Computed values

With r2SCAN+rVV10, we obtain for C2H8ClN5O [P-1] a conduction-band effective mass at 6° to the b direction of 4.7 m_0, a me* (22° from [101]) of 12 m_0 and a me* (4° from [10−1]) of 36 m_0.
With r2SCAN+rVV10, we obtain for C13H10CrO5S [P-1] an effective electron mass at 7° to the a direction of 4.5 m_0 and a me* (11° from [01−1]) of 21 m_0.
Calculations on CsBiHgBr6 [P312] with r2SCAN+rVV10 yield an electron eff. mass (ab plane) of 1.0 m_0 and a c-axis electron effective mass of 0.98 m_0.
With r2SCAN+U, we obtain for K3V(PO4)2 [P-3m1] an electron eff. mass (ab plane) of 3.3 m_0.
With r2SCAN+rVV10, we obtain for Bi2DyNa3Se6 [C2/m] an electron effective mass along the b axis of 0.33 m_0, a me* along a of 0.34 m_0 and an effective mass of electrons along the ab-plane normal of 9.1 m_0.
Calculations on RbTlCu2I4 [I222] with r2SCAN+rVV10 yield an electron effective mass along the b axis of 1.8 m_0, a me* along a of 2.2 m_0 and a c-axis electron effective mass of 5.6 m_0.
Calculations on KBa2Cr2F11 [I4/mmm] with r2SCAN+U yield an electron eff. mass (ab plane) of 7.3 m_0 and a c-axis electron effective mass of 3.2 m_0.
Calculations on MoSr2O4 [Pbca] with r2SCAN+U yield an electron effective mass along the b axis of 1.6 m_0, a c-axis electron effective mass of 5.0 m_0 and a me* along a of 5.0 m_0.